Simulation summary

CuH8C10O4F6 in P-1, no. 2
functional: r²SCAN+rVV10
μ_0M: 0.040 T